First-principles data

| Formula | Symmetry | Functional | Remark | ΔE_mix vs. I-42d Ga2SiTe and I-42d Ga2GeTe [meV/atom] |
|---|---|---|---|---|
| tetragonal Ga4 Ge1 Si1 Te2 | No. 82 | HISS+SOC | doubtful: it includes the strain energy of another functional's geometry | 0.355 |